First-principles data

Formula & Symmetry & Method & Remark & Energy per atom referenced to the Cmcm atomic arrangement [meV atom⁻¹] \\
\hline
BaSrGa2 & C2 & AM05 & doubtful: it includes the strain energy of another functional's geometry & 2.231 \\